Simulation summary

Q: What does r²SCAN+rVV10 give for orthorhombic AgNaTe (Pnma)?
A: The magnetic moment is 0.00 μB/atom.

Q: What does r²SCAN give for rhombohedral AlSr2SbO6 (R-3)?
A: The magnetic moment is 0.00 μB/atom.